Ba2Pd8As (Amm2, orthorhombic) by r2SCAN meta-GGA => shear elastic modulus 34.7 GPa, Young's modulus E 93.4 GPa, Poisson ratio (ν) 0.35, crystallographic density D_x 9.10 g/cm3, inverse volume compressibility 101 GPa, universal elastic anisotropy index 0.38
AgIn (C2/m, monoclinic) by r2SCAN meta-GGA => ρλ along the worst axis 12.6 ×10⁻¹⁶ Ω m²